Calculated properties

formula & method & remark & static dielectric constant \\
\hline
amorphous lanthanum zirconium yttrium oxynitride (Zr/(La+Zr+Y) = 0.37, Y/(La+Zr+Y) = 0.08, N/(N+O) = 0.39) & DFT (r2SCAN) & a learned potential made the glass & 26.222 \\
a-Zn0.58Sn0.25In0.1Ge0.07O1.37 & DFT (r2SCAN) & a learned potential made the glass & 14.541 \\
amorphous silicon boron oxynitride (B/(Si+B) = 0.31, N/(N+O) = 0.34) & DFT (r2SCAN) & a learned potential made the glass & 4.553 \\
a-Si0.74Zr0.18B0.08O1.96 & DFT (r2SCAN) & a learned potential made the glass & 5.211 \\
a-Si0.52B0.36Sr0.12O1.7 & DFT (r2SCAN) & a learned potential made the glass & 5.119 \\
amorphous Ta44W33Nb23 oxide & DFT (r2SCAN) & a learned potential made the glass & 16.892 \\
a-Hf0.57Al0.36Zr0.07O1.82 & DFT (r2SCAN) & a learned potential made the glass & 16.775 \\
amorphous Si56Mg39Ti5 oxide & DFT (r2SCAN) & a learned potential made the glass & 7.312 \\
amorphous Sb24Ga19Se50S7 & DFT (r2SCAN) & a learned potential made the glass & 21.584 \\
a-Se0.5S0.28Ge0.17Ag0.05 & DFT (r2SCAN) & a learned potential made the glass & 10.0 \\
amorphous Si94Al6 oxide & DFT (r2SCAN) & a learned potential made the glass & 3.977 \\
a-Se0.56Sb0.31As0.13 & DFT (r2SCAN) & a learned potential made the glass & 24.4 \\
a-Ta0.8Ge0.2O2.4 & DFT (r2SCAN) & a learned potential made the glass & 16.206 \\
a-Zn0.65Sn0.35Ox & DFT (r2SCAN) & a learned potential made the glass & 13.779 \\
amorphous silicon calcium boron oxynitride (Ca/(Si+Ca+B) = 0.25, B/(Si+Ca+B) = 0.12, N/(N+O) = 0.59) & DFT (r2SCAN) & a learned potential made the glass & 9.054 \\
a-Zn0.62Ga0.38O1.19 & DFT (r2SCAN) & a learned potential made the glass & 12.368 \\
a-Si3H (density 1.947 g/cm³) & DFT (r2SCAN) & a learned potential made the glass & 10.8 \\